First-principles data

Mg2Ag6Ga (P42/mnm)
functional: r2SCAN
principal EFG component Vzz at the Mg site: 0.22 ×10²¹ V/m²
asymmetry parameter η of the Mg EFG tensor: 0.14
modulus of the magnesium nuclear quadrupole coupling e²Qq/h: 1.06 MHz
highest zero-field quadrupole resonance frequency of the Mg nuclei: 0.316 MHz
principal EFG component Vzz at the Ga site: -3.33 ×10²¹ V/m²
asymmetry parameter η of the Ga EFG tensor: 0.15

CaIr6Ge3Si (P-6m2)
functional: r2SCAN
principal EFG component Vzz at the Ca site: -1.49 ×10²¹ V/m²
asymmetry parameter η of the Ca EFG tensor: 0.00
modulus of the calcium nuclear quadrupole coupling e²Qq/h: 1.47 MHz
highest zero-field quadrupole resonance frequency of the Ca nuclei: 0.315 MHz
principal EFG component Vzz at the Ge site: 7.03 ×10²¹ V/m²
asymmetry parameter η of the Ge EFG tensor: 0.95

Ti2Mn3Co (R-3m)
functional: r2SCAN
principal EFG component Vzz at the Ti site: -1.75 ×10²¹ V/m²
asymmetry parameter η of the Ti EFG tensor: 0.00
modulus of the titanium nuclear quadrupole coupling e²Qq/h: 10.4 MHz
highest zero-field quadrupole resonance frequency of the Ti nuclei: 2.23 MHz
principal EFG component Vzz at the Mn site: -3.77 ×10²¹ V/m²
asymmetry parameter η of the Mn EFG tensor: 0.08

Pd2Cu2Au (C2/m)
functional: r2SCAN
principal EFG component Vzz at the Pd site: -0.31 ×10²¹ V/m²
modulus of the palladium nuclear quadrupole coupling e²Qq/h: 5.01 MHz
highest zero-field quadrupole resonance frequency of the Pd nuclei: 1.44 MHz
principal EFG component Vzz at the Cu site: 0.79 ×10²¹ V/m²
asymmetry parameter η of the Cu EFG tensor: 0.52